First-principles data

According to SOGGA, tetragonal MgZn₂S₂Se (I-4m2) has a ΔH_f of -0.9 eV/atom.
According to r2SCAN+rVV10, rhombohedral Pd₂Te₃ (R-3m) has a bulk resistivity times mean free path along the axis where the product is largest of 11.2 ×10⁻¹⁶ Ω m².